Sr3Al (P4/mmm)
functional: hybrid DFT (HSE06)
volume of the conventional unit cell (4 atoms): 172.8 Å³
volume per atom: 43.21 Å³

Sc₂Ni₂Ge (Immm)
functional: vdW-DF2
volume of the conventional unit cell (10 atoms): 168.7 Å³
volume per atom: 16.87 Å³

Cu₂HgSnSe₃S (Cm)
functional: r2SCAN+rVV10
volume of the conventional unit cell (16 atoms): 374.9 Å³

Be₂ZrTiTe₂ (Amm2)
functional: r2SCAN+rVV10
volume of the conventional unit cell: 234.5 Å³
number of formula units Z: 2
volume per atom: 19.54 Å³

Ga₃AlBN₅ (R3m)
functional: DFT (r2SCAN)
volume of the conventional unit cell (hexagonal axes): 304.2 Å³
number of atoms in the cell: 30
volume per atom: 10.14 Å³

In2SSeTe (R3m)
functional: optB88-vdW
volume of the conventional unit cell (hexagonal axes): 415.0 Å³
number of atoms in the cell: 15
volume per atom: 27.67 Å³

Ca₂RhPuO₆ (P2₁/c)
functional: r2SCAN+U
volume of the conventional unit cell: 253.2 Å³
number of atoms in the cell: 20

NbCu₂ (I4/mmm)
functional: BEEF-vdW
volume of the conventional unit cell (6 atoms): 85.78 Å³

CoPd₂Ni₅ (C2/m)
functional: EAM (force field)
volume of the conventional unit cell (16 atoms): 196.4 Å³

HfTaPb (P4/nmm)
functional: DFT (r2SCAN)
volume of the conventional unit cell: 142.4 Å³
number of formula units Z: 2

Ca₂LaBiO₆ (P2₁)
functional: DFT (PBE)
volume of the conventional unit cell: 296.8 Å³
number of formula units Z: 2

Ge₃SnSe₂Te₂ (P4mm)
functional: DFT (PBEsol)
volume of the conventional unit cell: 201.8 Å³
number of atoms in the cell: 8

Mg₂CoSe₃ (R3̄m)
functional: r2SCAN+rVV10
volume of the conventional unit cell (hexagonal axes, 18 atoms): 347.6 Å³

Zn₅Te₂SSe₂ (P1)
functional: PET-MAD-S 1.6 (machine-learned potential)
volume of the conventional unit cell: 242.0 Å³
number of formula units Z: 1
volume per atom: 24.20 Å³

Li₂HgS₂ (I4/mmm)
functional: DFT (r2SCAN)
volume of the conventional unit cell (20 atoms): 530.0 Å³

Ag6ZnSi (Pmm2)
functional: PET-OMat-S (machine-learned potential)
volume of the conventional unit cell: 136.9 Å³
number of atoms in the cell: 8

tetragonal CrB (I4₁/amd)
functional: DFT (r2SCAN)
volume of the conventional unit cell (16 atoms): 131.8 Å³

ordered Hf₀.₅Ti₀.₅O₂ (I4̄m2)
functional: WC
volume of the conventional unit cell: 151.5 Å³
number of atoms in the cell: 12

Ta₃VO₁₀ (Amm2)
functional: DFT (PBEsol)
volume of the conventional unit cell: 457.9 Å³
number of atoms in the cell: 28

Ta₃NbSe₈ (R3̄m)
functional: r2SCAN+D3(BJ)
volume of the conventional unit cell (hexagonal axes): 808.5 Å³
number of formula units Z: 3

RuPb₂ (P4₂/mnm)
functional: PET-MAD-S 1.6 (machine-learned potential)
volume of the conventional unit cell: 157.6 Å³
number of atoms in the cell: 6

MgHfSiO₅ (Cc)
functional: r2SCAN+D3(BJ)
volume of the conventional unit cell (Z = 4): 385.7 Å³

SbBrF2 (P21/c)
functional: r2SCAN+D4
volume of the conventional unit cell: 348.3 Å³
number of formula units Z: 4
volume per atom: 21.77 Å³

CsRbK4Te2H2 (I4/mmm)
functional: DFT (LDA)
volume of the conventional unit cell: 606.6 Å³
number of atoms in the cell: 20